## MnTi2SbO8 (Cmmm, No. 65), temp. 600 K
r2SCAN+U results
cubic anharmonicity of the forces at classical thermal amplitudes as a percentage of the harmonic term: 19
percentage of the inverse lifetime of heat-carrying phonons due to four-phonon collisions: 12
100 × κC/(κP + κC): 19

## CaBi2O4 (C2/c), electrons
HSE06 results
maximum PF/τ at room temperature with a Seebeck coefficient of at least 100 μV/K in magnitude: 7.7 ×10¹⁰ W/(m K² s)

## Gd3ScO6 (R-3, No. 148), temp. 300 K
r2SCAN results
lattice thermal conductivity: 10 W/(m·K)
lattice thermal conductivity κl in the absence of isotopic disorder: 10 W/(m·K)
lattice thermal conductivity including grain-boundary scattering (100 nm grains): 4.8 W/(m·K)
thermal diffusivity due to phonons: 4.3 mm²/s
heat capacity at constant volume (Cv): 2.31 MJ/(m³ K)
heat-capacity-weighted anharmonic phonon linewidth as a percentage of frequency: 1.7

## Na9ScMo6O24 (R-3, No. 148)
r2SCAN results
magnetic moment per atom: 0.0 μB/atom

## Au12Zn6In (R-3, No. 148)
r2SCAN results
mean net atomic charge of Au from Bader analysis: -0.38 e
mean net atomic charge of Zn from Bader analysis: 0.61 e
mean net atomic charge of In from Bader analysis: 0.91 e

## KTaSe2 (P63/mmc, No. 194)
PBEsol results
elastic constant C33: 132.7 GPa
elastic constant C44: 40.29 GPa
νH: 0.234
longitudinal wave speed cL in a polycrystal: 4.171 km s⁻¹
vt (polycrystal): 2.459 km s⁻¹
θD from the mean sound velocity: 289.3 K

## LiZrSe2 (P-3m1)
r2SCAN results
remark: without LO-TO splitting
highest Γ-point phonon frequency: 321 cm-1

## Sr2IrAgC (P4/mmm)
r2SCAN results
ħω_p: 4.22 eV
vF,rms: 6.83 ×10⁵ m/s
ρλ: 19.8 ×10⁻¹⁶ Ω m²
lowest Drude plasma frequency: 2.10 eV
Drude plasma energy (maximum over directions): 6.68 eV
ρλ product along the best axis: 8.17 ×10⁻¹⁶ Ω m²